[r2SCAN+rVV10] MnMgBaTe3 (Cmcm, no. 63): occupation n_5p per Te atom = 5.2, occupied Te 5p band center relative to the valence band maximum = -1.93 eV
[HSE06] CsRbK2Se2 (P4mm) (remark: doubtful: it includes the strain energy of another functional's geometry): formation enthalpy = -1.16 eV per atom
[r2SCAN] HfGe/3C-SiC(110) interface: interfacial energy σ = 2.19 J/m²
[HSE06] amorphous N57.14Si42.86, Sb_Si, mean of the individual site values (remark: this method missed its lab check in oxides; a learned potential made the glass): vertical CTL (+1 → 0) vs. VBM = 2.79 eV, vertical CTL (+1 → 0) depth from the CBM = 1.43 eV, vertical CTL (0 → +1) vs. VBM = 0.50 eV, vertical CTL (0 → +1) depth from the CBM = 3.66 eV, vertical CTL (0 → -1) vs. VBM = 2.93 eV, vertical CTL (0 → -1) depth from the CBM = 1.28 eV
[r2SCAN+rVV10] Ca3La3YS8 (R-3m): worst-axis ρ0λ = 30.0 ×10⁻¹⁶ Ω m²
[r2SCAN] MnPdCu2 (P4/mmm): net magnetization = 1.18 μ_B/atom
[r2SCAN] CuCaAs (P31m, no. 157), V_As (q = 0) (next to 6 Ca and 3 Cu), supercell size: 27 atoms, reference: pure elements: energy of formation = 3.81 eV
[r2SCAN] Cs2NaFeC6N6 (P21/c, no. 14): K/G = 2.69, longitudinal wave speed cL = 3.42 km s⁻¹, transverse acoustic velocity = 1.71 km s⁻¹, average sound velocity = 1.92 km s⁻¹, Debye temperature = 212 K, amorphous limit of the lattice thermal conductivity = 0.52 W m⁻¹ K⁻¹
[r2SCAN] Ca2TiNbN4 (P2/m): lightness in the CIE L*a*b* color space = 62, CIE a* = -5, yellowness (b*) = -4, chroma in the CIE L*a*b* colour space = 7
[HSE06] SrCaTe2 (R-3m), (21-34) surface, ending in SrCaTe2 over SrCaTe2, from the bulk band edges: surface ionization potential (IP) = 4.89 eV
[r2SCAN+rVV10] Ag2TlRbCl5 (P4/mmm, no. 123): nearest-neighbour Ag–Cl distance = 2.51 Å, nearest-neighbour Tl–Cl distance = 3.23 Å, nearest-neighbour Rb–Cl distance = 3.55 Å
[TASK] BeLiP (R-3m, no. 166): CBM effective mass = 0.31 m₀
[r2SCAN] NbInO4 (P2/c, no. 13): separation between the STH level and the top of the valence band = 1.67 eV, self-trapping energy EST of a hole = 0.57 eV
[r2SCAN shifted to the HSE06 gap] Zn2CdNa2O4 (C2/m, no. 12): calculated E_onset − Eg = 0.47 eV, direct optical absorption onset E_onset at 10 μm⁻¹ = 3.66 eV, linear absorption coefficient (direct transitions, 589 nm) = 0.00 per μm, maximum theoretical PV efficiency for a 0.5-micrometer-thick absorber (direct absorption only) = 5.6 %
[r2SCAN] Pd3ZnB (Cc): Bader partial charge averaged over Pd sites = -0.24 e, Bader partial charge averaged over Zn sites = 0.55 e, Bader partial charge averaged over B sites = 0.18 e
[r2SCAN] AuScO2 (P63/mmc): electric field gradient Vzz at Sc = 4.53 ×10²¹ V/m², electric field gradient asymmetry η at the scandium nucleus = 0.00, Sc NQCC (absolute value) = 24.1 MHz, highest zero-field quadrupole resonance frequency of the Sc nuclei = 5.16 MHz, electric field gradient Vzz at O = 7.58 ×10²¹ V/m², electric field gradient asymmetry η at the oxygen nucleus = 0.00
[HSE06+D3] Bi4SiS7 (P-3m1, no. 164): formation enthalpy = -0.29 eV per atom
[r2SCAN+rVV10] CrIn2Te4 (P-3m1, no. 164): average Bader volume per In atom = 25.0 Å3, average Bader volume per Cr atom = 14.0 Å3, average Bader volume per Te atom = 41.6 Å3
[r2SCAN] Al5NiFe4 (Pmmm, no. 47): rigidity modulus = 66.1 GPa, modulus of elasticity = 167 GPa, Poisson's ratio σ = 0.26, theoretical density = 5.57 g/cm³, bulk modulus under hydrostatic loading = 111 GPa, elastic anisotropy index Aᵁ = 5.6
[r2SCAN] Cu5As (Cmmm, no. 65): N_3d(EF) of Cu in states/(eV·Cu atom) = 0.12, N_4s(EF) of As in states/(eV·As atom) = 0.041, N_4p(EF) of As in states/(eV·As atom) = 0.55
[r2SCAN] Mn2Co3Al (Cmmm), (131) surface: surface energy = 2.42 J/m²
[rev-vdW-DF2] HfZr4 (Immm): atomic volume = 22.8 Å^3/atom
[r2SCAN + spin-orbit coupling] Ag2BaGeSe4 (I222, no. 23) (remark: The undoped crystal's own electrons and holes change the coefficient by 10 μV/K or more up to 10¹⁸ per cm³ at 600 K and up to 10¹⁹ at 900 K, and the second set's often at heavier doping and lower temperature too. Those values hang on the gap, and on giving electrons and holes the same relaxation time. r2SCAN usually makes a gap too narrow. HSE06 gives these bands a gap of 0.93 eV): undoped electrical conductivity over relaxation time along the a axis at 300 K = 0.00030 ×10¹⁸ per Ω m s, undoped electrical conductivity over relaxation time along the a axis at 600 K = 0.052 ×10¹⁸ per Ω m s, undoped electrical conductivity over relaxation time along the a axis at 900 K = 0.39 ×10¹⁸ per Ω m s, σb/τ (undoped, 300 K) = 0.00028 ×10¹⁸ per Ω m s, σb/τ (undoped, 600 K) = 0.047 ×10¹⁸ per Ω m s, σb/τ (undoped, 900 K) = 0.34 ×10¹⁸ per Ω m s
[BLYP+U+SOC] AlNdSi2 (P-3m1, no. 164): net magnetization = 0.76 μ_B/atom